Computed values

At the HSE06 level, Zn4BeS3Te2 in R3m (+2% biaxial (10-10) strain at constant perpendicular cell length) (remark: without LO-TO splitting) shows an ω_max(Γ) of 500 cm⁻¹.

According to HSE06, the potassium magnesium hydride KMgH3 in Pm-3m has a calculated energy gap of 3.6 eV.

According to r²SCAN+rVV10, Cs3NaHg2Cl8 in P-3m1 has a dNN(Hg–Cl) of 2.39 angstrom, a dNN(Na–Cl) of 2.71 angstrom and a dNN(Cs–Cl) of 3.28 angstrom.

According to r²SCAN, the francium thallium scandium fluoride Fr2TlScF6 in Fm-3m has an energy above the convex hull of 0.0 meV/atom, a density of 6.39 g/cm³ and an energy of formation including the spin-orbit interaction of -3.297 eV atom⁻¹.

According to r²SCAN, CaGeTe2 in R-3m has a r2SCAN high-frequency relative permittivity of 12.05.

At the r²SCAN level, the mercury gallium selenide HgGa2Se2 in R-3m shows an energy separation between the highest and second-highest valence bands at the VBM k-point of 1.18 eV.

At the r²SCAN level, intermetallic Mg5Pt4In in P4/mmm shows a hyperbolic window width of 0.00 eV and an average interband ε₂ between 800 and 2500 nm of 47.

According to r²SCAN, the magnesium phosphide MgP2 in Pna21 has a largest longitudinal piezoelectric stress constant of 0.14 C/m², an effective d33 along the optimum direction of 2.3 pC/N, a maximum shear piezoelectric coefficient d of 4.2 pC/N, a magnitude of the piezoelectric charge constant under hydrostatic pressure of 0.9 pC/N, a maximum longitudinal g coefficient of 31.4 mV m/N and a max. coupling kt² of 0.3 %.

At the r²SCAN+rVV10 with HSE06 band edges level, the hexagonal MgTe(10-10)/trigonal MgBr2(0001) heterointerface shows a barrier height for holes going from MgTe to MgBr2 of 1.78 eV and a barrier height for electrons going from MgBr2 to MgTe of -0.57 eV.

At the r²SCAN level, the yttrium zirconium germanide Y2Zr3Ge4 in P21/c shows a volume per atom of 21 Å^3/atom.

At the r²SCAN+rVV10 level, ZnGeSe2 in P3m1 (at T = 300 K) shows a median heat-carrier MFP of 35 nm, a v_median of heat-carrying phonons of 1.9 km/s and a τ_median of heat-conducting phonons of 16 ps.

According to GGA-PBEsol, NaLi2YP2 in P-3m1 (on the lattice of NaLi2AcP2) has a lowest zone-center optical phonon frequency (negative if imaginary) of 86.88 cm⁻¹.